Computed values

Ti2RbBr9 (P2/c), F_Br, 2f site at (0.5, 0.46, 0.25), in equilibrium with the decomposition phases by r2SCAN+rVV10 with HSE06 band edges → defect formation energy E^f for a mid-gap Fermi level 0.42 eV
magnesium imide (P6/m), Al_Mg, Wyckoff position 6k (0.13, 0.72, 0.5), in equilibrium with the host's decomposition products by r2SCAN with HSE06 band edges → defect formation energy E^f for a mid-gap Fermi level -0.02 eV
mercury(II) hydroxide nitrate (P21/c), F_O, defect on 4e at 0.11, 0.63, 0.9, at the chemical potentials of the phases the host would decompose to by r2SCAN+rVV10 with HSE06 band edges → defect formation energy E^f for a mid-gap Fermi level 1.13 eV
AgVO3·H2O (Pnma), Va_H, defect formation energy minimized over growth conditions by r2SCAN+rVV10 with HSE06 band edges (remark: further charges may be stable) → defect formation energy E^f for a mid-gap Fermi level 1.16 eV
TiBa3S5 (I4/mcm), v_Ba, 8h position, fractional coordinates 0.16, 0.66, 0, optimal growth conditions for forming this defect by r2SCAN+rVV10 with HSE06 band edges (remark: further charges may be stable) → defect formation energy E^f for a mid-gap Fermi level 0.85 eV
GaAgTeSe (Cc), H_i, defect formation energy minimized over growth conditions by r2SCAN+rVV10 with HSE06 band edges → defect formation energy E^f for a mid-gap Fermi level 1.70 eV
MgNa2Si5O12 clinopyroxene, F_O, 4g site at (0.19, 0.49, 0.9), under growth conditions most favorable to the defect by r2SCAN with HSE06 band edges → defect formation energy E^f for a mid-gap Fermi level 0.56 eV
ordered ZnTe0.75Se0.25 (P-43m), Li_Zn, defect formation energy minimized over growth conditions by r2SCAN+rVV10 with HSE06 band edges → defect formation energy E^f for a mid-gap Fermi level 0.01 eV
magnesium orthovanadate (R-3m), Al_Mg, defect formation energy minimized over growth conditions by r2SCAN with HSE06 band edges (remark: further charges may be stable) → defect formation energy E^f for a mid-gap Fermi level 0.12 eV
Ag2InAlSe4 (I-4), Al vacancy, in the growth that favours it most by r2SCAN+rVV10 with HSE06 band edges (remark: further charges may be stable) → defect formation energy E^f for a mid-gap Fermi level 1.90 eV
ordered Mg0.75Hg0.25S (P-43m), S_i, defect formation energy minimized over growth conditions by r2SCAN with HSE06 band edges (remark: further charges may be stable) → defect formation energy E^f for a mid-gap Fermi level 1.45 eV
SrMg2As2 (P-3m1), Sr on Mg's site, in the growth that favours it most by r2SCAN+rVV10 with HSE06 band edges → defect formation energy E^f for a mid-gap Fermi level 1.07 eV
SnMg2GeN4 (Pmn21), v_Ge, assuming phase equilibrium with the bulk decomposition products by r2SCAN with HSE06 band edges → defect formation energy E^f for a mid-gap Fermi level 5.24 eV
rock-salt yttrium mononitride, v_N, defect formation energy minimized over growth conditions by r2SCAN with HSE06 band edges (remark: further charges may be stable; Its formation energy is below zero at every Fermi level, so either the crystal takes up this defect in bulk, or a competing phase that would limit it isn't listed) → defect formation energy E^f for a mid-gap Fermi level -1.73 eV
LaBiO4 (C2/c), Cl on O's site, site 8f at 0.16 0.29 0.66, in equilibrium with the phases into which the crystal would decompose by r2SCAN with HSE06 band edges (remark: further charges may be stable) → defect formation energy E^f for a mid-gap Fermi level 1.69 eV
Cu3Tb3Sb4 (I-43d), Zr_Tb, defect formation energy minimized over growth conditions by r2SCAN with HSE06 band edges (remark: further charges may be stable) → defect formation energy E^f for a mid-gap Fermi level 0.47 eV
Al2GaSb3 (Cc), Al_Ga, defect formation energy minimized over growth conditions by r2SCAN+rVV10 with HSE06 band edges → defect formation energy E^f for a mid-gap Fermi level 0.02 eV
Sc4C3 (I-43d), Li_i, defect formation energy minimized over growth conditions by r2SCAN with HSE06 band edges → defect formation energy E^f for a mid-gap Fermi level 3.10 eV
cubic indium sesquioxide, Ta_In, Wyckoff 24d, x = 0.28, y = 0, z = 0.25, optimal growth conditions for forming this defect by r2SCAN with HSE06 band edges (remark: further charges may be stable; Its formation energy is below zero at every Fermi level, so either the crystal takes up this defect in bulk, or a competing phase that would limit it isn't listed) → defect formation energy E^f for a mid-gap Fermi level -2.77 eV
inverse perovskite Sr3GeO (Pnma), B_Ge, defect formation energy minimized over growth conditions by r2SCAN+rVV10 with HSE06 band edges → defect formation energy E^f for a mid-gap Fermi level 2.40 eV
BeCd3Te4 (I-42m), Al_Be, defect formation energy minimized over growth conditions by r2SCAN+rVV10 with HSE06 band edges → defect formation energy E^f for a mid-gap Fermi level 0.00 eV
GaAl4P5 (Imm2), Mg on Al's site, site 4d at 0 0.2 0.0, in the growth that favours it most by r2SCAN with HSE06 band edges → defect formation energy E^f for a mid-gap Fermi level 0.69 eV
ZnAgAsO4 (I-4), F_O, assuming phase equilibrium with the bulk decomposition products by r2SCAN with HSE06 band edges → defect formation energy E^f for a mid-gap Fermi level 1.21 eV
defect chalcopyrite zinc gallium telluride (I-4), Mg_Ga, growth environment most conducive to this defect, lattice site 2c (0, 0.5, 0.25) by r2SCAN+rVV10 with HSE06 band edges → defect formation energy E^f for a mid-gap Fermi level 0.23 eV